Computed values

C2SSc4 (R-3m, rhombohedral) was studied in r2SCAN, with independent particles, where its film's extinction coefficient k at 365 nm equals 1.63 and its film's refractive index n at 365 nm equals 2.73.
Al3Hf3Ti2 (R-3m, rhombohedral) was studied in r2SCAN, with independent particles, where its film's extinction coefficient k at 365 nm equals 2.87 and its film's refractive index n at 365 nm equals 2.37.
Within r2SCAN with the gap of HSE06, with independent particles, NiP4Si3 (Pmc21, orthorhombic) is found to have a film's extinction coefficient k at 365 nm of 2.67 and a film's refractive index n at 365 nm of 3.66.
CaGe2Pd2 (I4/mmm, tetragonal) was studied in r2SCAN, with independent particles, where its film's extinction coefficient k at 365 nm equals 1.93 and its film's refractive index n at 365 nm equals 2.05.
Within r2SCAN with the gap of HSE06, with independent particles, Sc2(TeO3)3 (P21/c) is found to have a film's extinction coefficient k at 365 nm of 0.00 and a film's refractive index n at 365 nm of 2.15.
Within r2SCAN+U with the gap of HSE06, with independent particles, Ba3Mo2O7 (I4/mmm, tetragonal) is found to have a film's extinction coefficient k at 365 nm of 0.39 and a film's refractive index n at 365 nm of 2.20.